Simulation summary

La$_4$YS$_4$ (I4/m, #87)
functional: r2SCAN+rVV10
EFG tensor eigenvalue V$_{zz}$ for S: 0.56 ×10²¹ V/m²
EFG asymmetry parameter η at the S site: 0.74
S quadrupolar coupling constant C$_Q$ (absolute value): 0.944 MHz
highest S NQR frequency: 0.514 MHz